Calculated properties

- 21R-silicon carbide, uniaxial ε_[1-100] = +3.6%, ε⊥ = 0: r²SCAN calculated Eg 1.99 eV [observed: unstrained SiC (21R, R3m): band gap 2.86 eV (4.2 K, indirect, exciton gap (exciton binding energy not added))]
- TlGe3SbTe5 (R3m), start: r²SCAN: GW (G₀W₀@r²SCAN) calculated Eg 0.67 eV